[DFT-r2SCAN] Cu2ZnGeTe2S2 [C2]: maximum polar LO phonon wavenumber = 341 cm⁻¹
[DFT-r2SCAN] Ba2InNbO6 [Fm-3m]: maximum polar LO phonon wavenumber = 712 cm⁻¹
[r2SCAN+rVV10 and HSE06] Fe2Ba4S4I5 [I4/m]: maximum polar LO phonon wavenumber = 387 cm⁻¹
[DFT-r2SCAN] Zn4Tm8Ba5O21 [I4/m]: maximum polar LO phonon wavenumber = 613 cm⁻¹
[r2SCAN and r2SCAN+rVV10] K2Te [Fm-3m]: maximum polar LO phonon wavenumber = 144 cm⁻¹
[r2SCAN+U and HSE06] orthorhombic CrLaO3: maximum polar LO phonon wavenumber = 718 cm⁻¹
[r2SCAN and r2SCAN+rVV10] Cd2HgMgSe4 [I-42m]: maximum polar LO phonon wavenumber = 302 cm⁻¹
[DFT-r2SCAN] Ag3PS4 [Pmn21]: maximum polar LO phonon wavenumber = 539 cm⁻¹
[r2SCAN+U and HSE06] CoMg5O6 [C2/m]: maximum polar LO phonon wavenumber = 700 cm⁻¹
[r2SCAN and HSE06] Sr2ErRuO6 [P21/c]: maximum polar LO phonon wavenumber = 737 cm⁻¹
[r2SCAN and r2SCAN+rVV10] BaSr5S6 [C2/m]: maximum polar LO phonon wavenumber = 289 cm⁻¹
[r2SCAN and HSE06] FeCu2SiS4 [Pmn21]: maximum polar LO phonon wavenumber = 530 cm⁻¹
[DFT-r2SCAN] Sr3B2O6 [R-3c]: maximum polar LO phonon wavenumber = 1329 cm⁻¹
[r2SCAN+U and HSE06] CoGeTeO6 [P-31c]: maximum polar LO phonon wavenumber = 752 cm⁻¹
[DFT-r2SCAN] calcium-ferrite-type Ga2CaO4: maximum polar LO phonon wavenumber = 679 cm⁻¹
[r2SCAN and r2SCAN+rVV10] zinc-blende MgTe: maximum polar LO phonon wavenumber = 292 cm⁻¹; vs expt.: MgTe (phase not stated): zone-centre LO phonon = 292 cm⁻¹ (300 K, Raman spectroscopy)
[r2SCAN+rVV10 and PBEsol] La2I5 [P21/m]: maximum polar LO phonon wavenumber = 158 cm⁻¹
[DFT-r2SCAN] InSbO4 [P21/c]: maximum polar LO phonon wavenumber = 758 cm⁻¹
[DFT-r2SCAN] Ca5Si2N6 [C2/m]: maximum polar LO phonon wavenumber = 907 cm⁻¹
[r2SCAN and HSE06] Gd2Ge2O7 [P41212]: maximum polar LO phonon wavenumber = 887 cm⁻¹
[r2SCAN+U and HSE06] Mn2MgSi4O12 [C2]: maximum polar LO phonon wavenumber = 1188 cm⁻¹
[DFT-r2SCAN] Ga2Zn2O5 [R3m]: maximum polar LO phonon wavenumber = 736 cm⁻¹
[DFT-r2SCAN] InYBaO4 [P21/c]: maximum polar LO phonon wavenumber = 647 cm⁻¹
[r2SCAN+U and HSE06] CoZnTeO6 [P-31c]: maximum polar LO phonon wavenumber = 733 cm⁻¹
[r2SCAN and r2SCAN+rVV10] Cd4SeS3 [Pmn21]: maximum polar LO phonon wavenumber = 299 cm⁻¹
[r2SCAN+U and HSE06] KAg2FeV2O8 [P-3]: maximum polar LO phonon wavenumber = 982 cm⁻¹
[r2SCAN and r2SCAN+rVV10] GaS [R3m]: maximum polar LO phonon wavenumber = 366 cm⁻¹
[r2SCAN+rVV10 and HSE06] CrSiS3 [R-3]: maximum polar LO phonon wavenumber = 565 cm⁻¹
[r2SCAN+U and HSE06] VAlF5 [Immm]: maximum polar LO phonon wavenumber = 813 cm⁻¹